Computed values

formula  symmetry  case  theory  result  lab value
LiYF4  I4_1/a  r2SCAN-optimized structure  G₀W₀@r2SCAN  calculated least direct gap 12.49 eV  optical gap = 10.7 eV (single crystal, reflection spectra)
MnHfSb2O8  Cmmm  -  HSE06  calculated least direct gap 1.88 eV; calculated band gap with spin-orbit coupling 1.76 eV  -
Ag11Mg11Fe3AlO3F39  P1  -  HSE06  calculated least direct gap 2.46 eV  -
K2LiUTe4  P2/m  -  HSE06  calculated least direct gap 1.07 eV  -
ScInTeO6  P-31c  -  HSE06  calculated least direct gap 3.80 eV; calculated band gap with spin-orbit coupling 3.74 eV; calculated least direct gap with spin-orbit coupling 3.80 eV  -
TiVO4  Pmn2_1  -  HSE06  calculated least direct gap 2.82 eV  -
Na2CaOsO6  P2_1/c  -  HSE06  calculated least direct gap 2.32 eV; calculated band gap with spin-orbit coupling 2.15 eV; calculated least direct gap with spin-orbit coupling 2.24 eV  -
Mg3WO6  P2_1/c  -  r2SCANh  calculated least direct gap 4.53 eV; calculated band gap with spin-orbit coupling 4.43 eV; density 5.79 g/cm³; energy above competing phases 65 meV/atom  -
Ba2GdBiO6  C2/m  -  HSE06  calculated least direct gap 3.66 eV; calculated band gap with spin-orbit coupling 3.60 eV  -
SbI3Cl8  P-1  -  HSE06  calculated least direct gap 2.21 eV; calculated band gap with spin-orbit coupling 2.13 eV; calculated least direct gap with spin-orbit coupling 2.15 eV  -
C4H14Br4N2Sn  P2_1/c  -  HSE06  calculated least direct gap 3.87 eV; calculated band gap with spin-orbit coupling 3.73 eV; calculated least direct gap with spin-orbit coupling 3.84 eV  -
Al4GeSb2Te  I-42m  -  HSE06  calculated least direct gap 1.58 eV  -
SrTcO3  Cmc2_1  -  HSE06  calculated least direct gap 3.01 eV  -
SrGe4O9  P321  -  GW (G₀W₀@r2SCAN)  calculated least direct gap 6.21 eV; quasiparticle weight at valence top 0.78; quasiparticle weight at conduction bottom 0.85; calculated band gap with spin-orbit coupling 6.19 eV; calculated least direct gap with spin-orbit coupling 6.21 eV  -
Cu2Co(AsO4)2  P-1  -  r2SCAN+U  calculated least direct gap 1.38 eV  -
CsNO2  P3_121  -  HSE06  calculated least direct gap 4.46 eV; calculated band gap with spin-orbit coupling 4.29 eV  -